Computed values

With r2SCAN, we obtain for Sr<sub>7</sub>LaTi<sub>2</sub>V<sub>6</sub>O<sub>24</sub> in P4mm, No. 99 a unit-cell volume (40 atoms) of 462.4 Å³.
Calculations on NdFeO<sub>3</sub> in Pnma, No. 62 with r2SCAN+U yield a unit-cell volume (20 atoms) of 238.8 Å³.